Calculated properties

## strontium ruthenium oxide (SrRu3O12) in R3c, rhombohedral
r²SCAN results
energy above hull: 127 meV/atom
cohesive energy: 4.46 eV/atom
states at Fermi level: 0.62 per eV per atom
unenhanced Sommerfeld coefficient: 23.5 mJ/(mol K²)
density: 3.05 g/cm³

## Rh3Bi2S2 in C2/m
r²SCAN results
energy above hull: 11 meV/atom
cohesive energy: 4.25 eV/atom
states at Fermi level: 0.30 per eV per atom
unenhanced Sommerfeld coefficient: 4.90 mJ/(mol K²)
density: 9.34 g/cm³
formation energy with spin-orbit coupling: -0.376 eV/atom

## Ru2Pt3 in R-3m
r²SCAN results
energy above hull: 18 meV/atom
cohesive energy: 5.94 eV/atom
states at Fermi level: 1.01 per eV per atom
unenhanced Sommerfeld coefficient: 11.85 mJ/(mol K²)
density: 17.9 g/cm³
formation energy with spin-orbit coupling: -0.004 eV/atom

## La1 O6 Te1 Ti1 in P-31c, trigonal
r²SCAN results
energy above hull: 113 meV/atom
cohesive energy: 5.65 eV/atom
states at Fermi level: 0.18 per eV per atom
unenhanced Sommerfeld coefficient: 3.87 mJ/(mol K²)
density: 5.44 g/cm³
formation energy with spin-orbit coupling: -2.540 eV/atom

## nickel aluminum germanide (Ni4AlGe) in Pmc2_1, orthorhombic
r²SCAN results
energy above hull: 0.0 meV/atom
cohesive energy: 4.74 eV/atom
states at Fermi level: 0.35 per eV per atom
unenhanced Sommerfeld coefficient: 4.92 mJ/(mol K²)
density: 8.17 g/cm³

## La-Ag-Sn compound La3Ag4Sn2 in C2/m, monoclinic
r²SCAN results
energy above hull: 32 meV/atom
cohesive energy: 3.86 eV/atom
states at Fermi level: 0.28 per eV per atom
unenhanced Sommerfeld coefficient: 5.94 mJ/(mol K²)
density: 7.58 g/cm³
formation energy with spin-orbit coupling: -0.552 eV/atom

## Dy-Mn-Al compound DyMn4Al8 in I4/mmm, tetragonal
r²SCAN results
energy above hull: 0.0 meV/atom
states at Fermi level: 0.30 per eV per atom
unenhanced Sommerfeld coefficient: 9.1 mJ/(mol K²)
density: 4.95 g/cm³
net moment without 4f moments: 0.00 μB per formula unit

## La-Pd-Zn-Al compound LaPdZn2Al in Imm2, orthorhombic
r²SCAN results
energy above hull: 57 meV/atom
cohesive energy: 3.50 eV/atom
states at Fermi level: 0.69 per eV per atom
unenhanced Sommerfeld coefficient: 8.10 mJ/(mol K²)
density: 6.79 g/cm³